Computed values

r²SCAN+rVV10 gives hexagonal Ti (0001) covered by fcc Cu (111) an ideal work of separation of 4.11 J/m², a minimum distance across the interface d_min of 2.48 angstrom and a V_CPD of 0.226 eV.

r²SCAN+rVV10 gives tetragonal InGaP₂ (112) [zincblende (110)] covered by cubic Ge (110), fit 2 a work of separation W_sep of 2.15 J/m², a closest atomic contact across the interface of 2.36 angstrom and a dipole-induced energy shift at the interface of 0.14 eV.

r²SCAN+rVV10 predicts that Pnnm NiSb2(010) on Fd-3m LaRu2(110) has an ideal work of separation of 2.79 J/m², a minimum distance across the interface d_min of 2.59 angstrom and a V_CPD of 0.873 eV.

r²SCAN+rVV10 predicts that cubic TiC (100) covered by tetragonal YSi₂ (001) has an ideal work of separation of 2.23 J/m², a minimum distance across the interface d_min of 1.81 angstrom and a V_CPD of -0.0778 eV.

r²SCAN+rVV10 predicts that monoclinic ScNbO₄ (010) covered by zircon-type NbBO₄ (110) has an ideal work of separation of 1.11 J/m², a minimum distance across the interface d_min of 2.00 angstrom and a dipole-induced potential shift at the interface of 1.39 eV.

r²SCAN+rVV10 predicts that hexagonal Ru (10-10) covered by tetragonal Nb₃B₂ (111) has an ideal work of separation of 5.92 J/m², a minimum distance across the interface d_min of 2.07 angstrom and a V_CPD of -0.724 eV.

r²SCAN+rVV10 predicts that hexagonal CuAlO₂ (10-10) covered by cubic CaSe (100) has an ideal work of separation of 0.482 J/m², a minimum distance across the interface d_min of 2.52 angstrom and a dipole-induced potential shift at the interface of -0.0660 eV.

r²SCAN+rVV10 predicts that I4/mmm BaO2(001) on P-3m1 Ag2BaS2(0001), fit 3 has an ideal work of separation of 0.638 J/m², a minimum distance across the interface d_min of 2.39 angstrom and a dipole-induced potential shift at the interface of -0.742 eV.

r²SCAN+rVV10 predicts that Imma Zn2SnO4(100) [spinel (110)] on F-43m ErNiSb(110) has an ideal work of separation of 2.14 J/m² and a minimum distance across the interface d_min of 2.06 angstrom.

r²SCAN+rVV10 predicts that α-CdP₂ (010) covered by cubic BaS (100) has an ideal work of separation of 0.570 J/m², a minimum distance across the interface d_min of 2.50 angstrom and a dipole-induced potential shift at the interface of -1.05 eV.

r²SCAN+rVV10 gives cubic GaAs (110) covered by orthorhombic Sr₃As₄ (010) an ideal work of separation of 0.881 J/m², a minimum distance across the interface d_min of 2.50 angstrom and a dipole-induced potential shift at the interface of -1.26 eV.

r²SCAN+rVV10 predicts that rhombohedral InSe (0001) covered by α-Ta (110), fit 2 (remark: this method failed a lab check: work of separation) has an ideal work of separation of 2.07 J/m².

r²SCAN+rVV10 gives layered LiNbO₂ (0001) covered by NaCl-type HoN (100) an ideal work of separation of 1.34 J/m², a minimum distance across the interface d_min of 1.88 angstrom and a dipole-induced potential shift at the interface of 1.40 eV.

r²SCAN+rVV10 gives ζ-Fe2N-structured Mo₂C (111) with a Sr (001) overlayer an ideal work of separation of 1.87 J/m², a W_adh (upper limit 2 × metal surface energy) of 0.837 J/m², a Young's contact angle of 0 ° and an interface spacing of 1.63 angstrom.

r²SCAN+rVV10 gives tetragonal MgF₂ (100) covered by cubic ZrN (100) (remark: this method failed a lab check: work of separation) an ideal work of separation of 0.598 J/m².

r²SCAN+rVV10 gives chalcopyrite CuAlTe₂ (110) covered by SnSe (100) [Pnma] an ideal work of separation of 0.28 J/m², a minimum distance across the interface d_min of 2.46 angstrom and a dipole-induced potential shift at the interface of -0.74 eV.

r²SCAN+rVV10 gives monoclinic SrSiO₃ (10-1) covered by monoclinic InTaO₄ (11-1) an ideal work of separation of 1.18 J/m², a minimum distance across the interface d_min of 1.99 angstrom and a dipole-induced potential shift at the interface of 0.98 eV.

r²SCAN+rVV10 gives delafossite PtCoO₂ (01-12) covered by rhombohedral Pt₃Te₄ (0001) an ideal work of separation of 0.93 J/m², a minimum distance across the interface d_min of 2.56 angstrom and a V_CPD of -0.31 eV.

r²SCAN+rVV10 predicts that Pm-3m ScAl3(100) on Fm-3m LaBi(100) has an ideal work of separation of 1.34 J/m², a minimum distance across the interface d_min of 2.94 angstrom and a V_CPD of 0.69 eV.

r²SCAN+rVV10 gives I4/mmm Ba2PbO4(001) on Fm-3m K2SnCl6(100) an ideal work of separation of 0.33 J/m², a minimum distance across the interface d_min of 2.51 angstrom and a dipole-induced potential shift at the interface of 0.31 eV.

r²SCAN+rVV10 gives chalcopyrite CaGeN₂ (001) covered by PbFCl-type NdOCl (001) an ideal work of separation of 0.52 J/m², a minimum distance across the interface d_min of 2.75 angstrom and a dipole-induced potential shift at the interface of 0.75 eV.

r²SCAN+rVV10 predicts that stannite Cu₂CdSnTe₄ (101) covered by monoclinic HgCdO₂ (100) has an ideal work of separation of 0.72 J/m², a minimum distance across the interface d_min of 2.03 angstrom and a dipole-induced potential shift at the interface of -0.19 eV.

r²SCAN+rVV10 predicts that cubic LuS (100) covered by fcc Pd (100) has an ideal work of separation of 3.77 J/m², a minimum distance across the interface d_min of 2.80 angstrom and a V_CPD of 2.88 eV.

r²SCAN+rVV10 gives rhombohedral La₄Ti₃O₁₂ (10-14) covered by tetragonal Hf₃Ge (100) (remark: this method failed a lab check: work of separation) an ideal work of separation of 2.33 J/m².